Simulation summary

Compound & Space group & Method & Band gap of the r2SCAN run from which G0W0 starts [eV] \\
\hline
Sr$_9$Ag$_2$Cd$_4$O$_{14}$ & C2/m & derived from DFT (r²SCAN) & 1.96 \\